First-principles data

r²SCAN run on Co3Ir (space group P63/mmc) finished: log moment slope with log volume = 0.67, hydrostatic bulk modulus = 245 GPa
HSE06 run on zinc-blende BeSe (space group #216) finished: calculated least direct gap = 5.38 eV, calculated band gap with spin-orbit coupling = 3.34 eV, calculated least direct gap with spin-orbit coupling = 5.23 eV; vs experimental value: smallest direct gap = 5.5 eV (zincblende, direct gap at zone centre), band gap = 4.2 eV
r²SCAN run on Y3Rh9Ga3Si2 (space group #189) finished: electrons per atom (filled shells, Ga 4p) = 2.2, band centre from the Fermi level (filled shells, Ga 4p) = -3.25 eV, electrons per atom (filled shells, Si 3p) = 2.6, band centre from the Fermi level (filled shells, Si 3p) = -4.43 eV
r²SCAN run on Ba4SrIr3O12 (space group #12) finished: nearest neighbours (Ir–O) = 1.89 Å, nearest neighbours (Sr–O) = 2.36 Å, nearest neighbours (Ba–O) = 2.70 Å
r²SCAN run on Nd2MgTiO6 (space group #14) finished: elastic constant (C46) = 0.7 GPa
r²SCAN run on NiPt4Zn3 (space group #139) finished: bulk modulus = 205 GPa
r²SCAN run on W2Mo4C5Si (space group #156), Ga substitutional on Si (Ga_Si), 1 out of 4 finished: substitution energy = 0.1 eV
MACE-MPA-0 (machine-learned potential) run on RbLiCd3O4 (space group #8) finished: shear modulus (Hill average) = 24.42 GPa, Young's modulus (Hill average) = 64.42 GPa, Poisson's ratio (Hill average) = 0.319, longitudinal speed of sound in a polycrystal = 4.073 km/s, transverse speed of sound in a polycrystal = 2.098 km/s, elastic Debye temperature = 275.2 K
r²SCAN run on Sc4BSeS2 (space group #119) finished: mean interband ε2 from 800 to 2500 nm = 11
r²SCAN+rVV10 run on In(101) on In2O3(0001) (corundum structure) (remark: this method failed a lab check: a work of adhesion's change between two substrates) finished: work of separation = 1.44 J/m², work of adhesion (at most twice the metal's surface energy) = 1.03 J/m², contact angle = 0 degrees
r²SCAN0 run on chalcopyrite-type ZnSiP2 finished: static dielectric constant = 10; vs experimental value: static permittivity = 11.2
LDA run on NbMo3 (space group P4/mmm) finished: calculated band gap = 0.0 eV
HSE06 + SOC run on HgZnTe2 (space group I-42d) finished: undoped Seebeck coefficient (a, 600 K) = -473 μV/K, undoped Seebeck coefficient (a, 900 K) = -307 μV/K, undoped Seebeck coefficient (c, 600 K) = -458 μV/K, undoped Seebeck coefficient (c, 900 K) = -293 μV/K
r²SCAN+rVV10 with HSE06 band edges run on HfN(100) [Fm-3m]/RuSi(100) [P2_13] Schottky contact (remark: this method failed a lab check: a barrier's change between two metals on one substrate) finished: electron barrier = 0.42 eV, hole barrier = 0.27 eV
r²SCAN+rVV10 run on B-terminated Ta2B(001) covered by Li(110) finished: work of separation = 2.32 J/m², work of adhesion (at most twice the metal's surface energy) = 1.10 J/m², contact angle = 0 degrees, spacing = 1.65 Å
r²SCAN, of the electrons alone, at long wavelengths run on MgCN2 (space group #166) finished: refractive index = 1.794, birefringence = 0.508
PET-OMat-S (machine-learned potential) run on Y2ScAg (space group P4mm) finished: lowest optical phonon at the zone centre (negative if imaginary) = 83.64 cm⁻¹
r²SCAN run on Ca14Zn4Al12O35 (space group #196) finished: shear modulus = 53.7 GPa, Young's modulus = 140 GPa, Poisson ratio = 0.31, density = 3.46 g/cm³, hydrostatic bulk modulus = 120 GPa, universal anisotropy index = 0.02
HSE06 + SOC run on Ba2Zn7F18 (space group #2), holes (remark: The holes are so heavy that they may hop rather than move in bands, which the calculation assumes) finished: Seebeck coefficient at 300 K (doping 1e+18 per cm³) = 756 μV/K, Seebeck coefficient at 300 K (doping 1e+19 per cm³) = 558 μV/K, Seebeck coefficient at 300 K (doping 1e+20 per cm³) = 360 μV/K, Seebeck coefficient at 300 K (doping 1e+21 per cm³) = 162 μV/K
r²SCAN run on LaMg3Si2 (space group #12) finished: volume = 22 Å³/atom
SevenNet-l3i5 (machine-learned potential) run on WMoIrCo (space group Pmmm) finished: bulk modulus = 291 GPa
r²SCAN run on B13C2 (space group #166), dilute O substitutional on C (O_C) (remark: with a chemical potential of -0.69 eV for the replaced atom) finished: heat of solution from its element = -3.78 eV
r²SCAN run on ordered AuSn0.5Ge0.5 (space group #166) finished: interband ε2 (0.5 eV) = 34, interband ε2 (0.75 eV) = 24, interband ε2 (1 eV) = 19, interband ε2 (1.25 eV) = 20, interband ε2 (1.5 eV) = 22, interband ε2 (2 eV) = 20
r²SCAN with HSE06 band edges run on monoclinic perovskite BiScO3, F substitutional on O (F_O), 8f site at (0.15, 0.03, 0.83), most favorable growth conditions for the defect finished: formation energy with Fermi level in mid gap = -0.27 eV